monoclinic AsAu2Ba4P (space group P2/m, #10); r²SCAN+rVV10; splitting of the top two valence bands: 0.00 eV